Q: What does r2SCAN give for Ga7BN8 [Cm]?
A: The orientationally averaged static dielectric constant ε(0) is 10.3, the mean polar phonon frequency is 92 meV and the mean phonon energy is 56 meV.

Task: estimate the r2SCAN result for Hf(AsO4)F [C2/m].
Answer: orientationally averaged static dielectric constant ε(0) 11.0, mean polar phonon frequency 64 meV and mean phonon energy 49 meV

Q: What does r2SCAN give for iron trialuminide (FeAl3) [P42/mnm]?
A: The orientationally averaged static dielectric constant ε(0) is 40.2, the mean polar phonon frequency is 39 meV and the mean phonon energy is 35 meV.

Task: estimate the r2SCAN result for HgCd3Se4 [P-43m].
Answer: orientationally averaged static dielectric constant ε(0) 13.1, mean polar phonon frequency 18 meV and mean phonon energy 15 meV

Task: estimate the r2SCAN result for orthorhombic silver indium sulfide.
Answer: orientationally averaged static dielectric constant ε(0) 9.5, mean polar phonon frequency 34 meV and mean phonon energy 21 meV